Crystal & Space group & Method & Density of states at the Fermi energy including spin-orbit interaction [per eV per atom] \\
\hline
tetragonal intermetallic La$_3$Sn$_4$Bi & I4/mcm, No. 140 & r²SCAN & 0.62 \\
tetragonal hafnium rhodium zinc germanide (HfRh$_4$Zn$_2$Ge) & P4/mmm, No. 123 & r²SCAN & 0.21 \\
orthorhombic AuTe2I & Pmma & r2SCAN+rVV10 & 0.11 \\
orthorhombic lanthanum tin silicide (La$_5$Sn$_2$Si$_2$) & Cmce, No. 64 & r²SCAN & 0.34 \\
orthorhombic intermetallic LaRuSn & Pnma, No. 62 & r²SCAN & 0.66 \\
monoclinic intermetallic PdPt$_2$In$_2$ & C2/c, No. 15 & r²SCAN & 0.34 \\
orthorhombic intermetallic Sc$_8$IrIn$_2$ & Immm, No. 71 & r²SCAN & 0.67 \\
Pu3V2N6 & I4/mmm & r²SCAN & 0.43 \\